First-principles data

formula & symmetry & method & result & observed \\
\hline
monoclinic Fe$_3$CrV$_4$O$_{16}$ & C2, monoclinic & r2SCAN+U shifted to the HSE06 gap & refractive index at long wavelengths 2.23; electronic permittivity 4.98; refractive index at 589 nm 2.34; birefringence at long wavelengths 0.079; birefringence at 589 nm 0.088; Abbe number 15 & - \\
monoclinic Tl$_2$UO$_2$S$_2$ & C2/m, monoclinic & r2SCAN+rVV10 shifted to the HSE06 gap & refractive index at long wavelengths 2.49; electronic permittivity 6.22; refractive index at 589 nm 2.79; birefringence at long wavelengths 0.158; birefringence at 589 nm 0.338; onset of direct absorption at 1 per μm 2.22 eV & - \\
monoclinic Na$_2$MnTi$_2$Se$_6$ & C2/m, monoclinic & r2SCAN shifted to the HSE06 gap & refractive index at long wavelengths 3.38; electronic permittivity 11.4; refractive index at 589 nm 2.80; birefringence at long wavelengths 1.172; birefringence at 589 nm 0.128; onset of direct absorption at 1 per μm 1.02 eV & - \\
holmium digermanate pyrogermanate & - & r2SCAN shifted to the HSE06 gap & refractive index at long wavelengths 1.82; electronic permittivity 3.30; refractive index at 589 nm 1.84; birefringence at long wavelengths 0.019; birefringence at 589 nm 0.020; Abbe number 53 & - \\
K3TeO4F & P-43m & r2SCAN shifted to the HSE06 gap & refractive index at long wavelengths 1.55; electronic permittivity 2.42; refractive index at 589 nm 1.57; Abbe number 41; onset of direct absorption at 1 per μm 5.10 eV; computed onset above band gap 0.02 eV & - \\
Ce3MgAlS7 & P63 & r2SCAN shifted to the HSE06 gap & refractive index at long wavelengths 2.23; electronic permittivity 4.95; refractive index at 589 nm 2.29; birefringence at long wavelengths 0.032; birefringence at 589 nm 0.035; Abbe number 28 & - \\
tetragonal BiNpO$_4$ & P4/mmm, tetragonal & r2SCAN shifted to the HSE06 gap & refractive index at long wavelengths 3.14; electronic permittivity 9.86; refractive index at 589 nm 2.44; birefringence at long wavelengths 0.034; birefringence at 589 nm 0.233; onset of direct absorption at 1 per μm 1.15 eV & - \\
CaZn2TcN4 & Pmn21 & r2SCAN shifted to the HSE06 gap & refractive index at long wavelengths 2.89; electronic permittivity 8.37; refractive index at 589 nm 2.21; birefringence at long wavelengths 0.116; birefringence at 589 nm 0.799; onset of direct absorption at 1 per μm 1.51 eV & - \\
SrMgB12 & P4/mmm & r2SCAN shifted to the HSE06 gap & refractive index at long wavelengths 2.80; electronic permittivity 7.87; refractive index at 589 nm 3.06; birefringence at long wavelengths 0.010; birefringence at 589 nm 0.014; onset of direct absorption at 1 per μm 2.49 eV & - \\
monoclinic La$_4$Ti$_5$Si$_4$O$_{22}$ & C2/m, monoclinic & r2SCAN+U shifted to the HSE06 gap & refractive index at long wavelengths 2.20; electronic permittivity 4.83; refractive index at 589 nm 1.86; birefringence at long wavelengths 0.427; birefringence at 589 nm 0.397; onset of direct absorption at 1 per μm 1.16 eV & - \\
tetragonal In$_2$PoS$_4$ & I4/m, tetragonal & r2SCAN+rVV10 shifted to the HSE06 gap & refractive index at long wavelengths 2.67; electronic permittivity 7.12; refractive index at 589 nm 2.92; birefringence at long wavelengths 0.347; birefringence at 589 nm 0.488; onset of direct absorption at 1 per μm 2.67 eV & - \\
monoclinic FrAl$_2$F$_7$ & P2/m, monoclinic & r2SCAN shifted to the HSE06 gap with spin–orbit coupling & refractive index at long wavelengths 1.43; electronic permittivity 2.04; refractive index at 589 nm 1.43; birefringence at long wavelengths 0.022; birefringence at 589 nm 0.023; Abbe number 100 & - \\
cubic ordered ZnTe$_{0.25}$Se$_{0.75}$ & P-43m, cubic & r2SCAN+rVV10 shifted to the HSE06 gap & refractive index at long wavelengths 2.55; electronic permittivity 6.48; refractive index at 589 nm 2.80; onset of direct absorption at 1 per μm 2.16 eV; computed onset above band gap 0.03 eV; onset of direct absorption at 10 per μm 3.67 eV & - \\
triclinic C$_{18}$H$_{14}$Cl$_2$N$_2$O$_2$ & P-1, triclinic & r2SCAN+rVV10 shifted to the HSE06 gap & refractive index at long wavelengths 1.82; electronic permittivity 3.30; refractive index at 589 nm 1.87; birefringence at long wavelengths 0.307; birefringence at 589 nm 0.348; Abbe number 20 & - \\
cubic PbTiO3 & Pm-3m & r2SCAN shifted to the HSE06 gap & refractive index at long wavelengths 2.61; electronic permittivity 6.81; refractive index at 589 nm 2.75; onset of direct absorption at 1 per μm 3.42 eV; computed onset above band gap 0.68 eV; onset of direct absorption at 10 per μm 3.87 eV & PbTiO3 (P4mm): electronic permittivity 7 (300 K); PbTiO3 (tetragonal, P4mm): refractive index 2.75 (at 589 nm) \\
K3Ca3IO8 & R-3m & r2SCAN shifted to the HSE06 gap & refractive index at long wavelengths 1.69; electronic permittivity 2.85; refractive index at 589 nm 1.73; birefringence at long wavelengths 0.024; birefringence at 589 nm 0.024; onset of direct absorption at 1 per μm 2.56 eV & - \\
trigonal Li$_4$TlBr$_5$ & P3m1, trigonal & r2SCAN+rVV10 shifted to the HSE06 gap & refractive index at long wavelengths 1.79; electronic permittivity 3.19; refractive index at 589 nm 1.83; birefringence at long wavelengths 0.042; birefringence at 589 nm 0.044; Abbe number 22 & - \\
rhombohedral Sr$_3$TbRhO$_6$ & R-3c, rhombohedral & r2SCAN shifted to the HSE06 gap & refractive index at long wavelengths 2.04; electronic permittivity 4.14; refractive index at 589 nm 2.08; birefringence at long wavelengths 0.114; birefringence at 589 nm 0.127; Abbe number 30 & - \\
rhombohedral Pb$_3$EuI$_8$ & R-3m, rhombohedral & r2SCAN+rVV10 shifted to the HSE06 gap & refractive index at long wavelengths 2.17; electronic permittivity 4.72; refractive index at 589 nm 2.27; birefringence at long wavelengths 0.046; birefringence at 589 nm 0.063; onset of direct absorption at 1 per μm 2.78 eV & - \\
rhombohedral TlCo$_2$CrCl$_8$ & R-3, rhombohedral & r2SCAN+U+rVV10 shifted to the HSE06 gap & refractive index at long wavelengths 1.98; electronic permittivity 3.91; refractive index at 589 nm 2.05; birefringence at long wavelengths 0.002; birefringence at 589 nm 0.009; Abbe number 14 & - \\
trigonal ordered Rb$_{1.5}$K$_{0.5}$RuO$_4$ & P-3m1, trigonal & r2SCAN shifted to the HSE06 gap & refractive index at long wavelengths 1.84; electronic permittivity 3.38; refractive index at 589 nm 1.91; birefringence at long wavelengths 0.067; birefringence at 589 nm 0.069; onset of direct absorption at 1 per μm 2.68 eV & - \\
monoclinic CaMnO$_2$Cl & C2/m, monoclinic & r2SCAN+U shifted to the HSE06 gap & refractive index at long wavelengths 1.89; electronic permittivity 3.58; refractive index at 589 nm 1.95; birefringence at long wavelengths 0.181; birefringence at 589 nm 0.231; Abbe number 16 & - \\
NiCO4 & P21 & r2SCAN+U shifted to the HSE06 gap & refractive index at long wavelengths 1.73; electronic permittivity 3.00; refractive index at 589 nm 1.76; birefringence at long wavelengths 0.169; birefringence at 589 nm 0.188; Abbe number 30 & - \\
CuCr2O7·2H2O & P21/c & r2SCAN+rVV10 shifted to the HSE06 gap & refractive index at long wavelengths 2.02; electronic permittivity 4.08; refractive index at 589 nm 2.09; birefringence at long wavelengths 0.121; birefringence at 589 nm 0.148; Abbe number 18 & - \\